First-principles data

At the r2SCAN+rVV10 level, monoclinic Ca$_{4}$GeI$_{4}$ (C2/m, #12) shows a bulk modulus of 23 GPa.